[DFT (r2SCAN)] La2ZnAl [Pmm2]: density of electronic states at εF = 0.76 per eV per atom
[DFT (r2SCAN)] Sc2Ir12Si7 [P-6]: density of electronic states at εF = 0.26 per eV per atom
[DFT (r2SCAN)] ruthenium aluminum antimonide Ru₂AlSb [Fm3̄m]: density of electronic states at εF = 0.095 per eV per atom
[DFT (r2SCAN)] Ti₃Ir₂Au intermetallic [P4/mmm]: density of electronic states at εF = 0.72 per eV per atom